Computed values

Cu5Si (space group P21); r2SCAN meta-GGA; volume of the unit cell (60 atoms): 701.4 Å³; volume per atom: 11.69 Å³
ZrAuIn (space group P63mc); r2SCAN meta-GGA; volume of the unit cell: 126.5 Å³; number of atoms in the cell: 6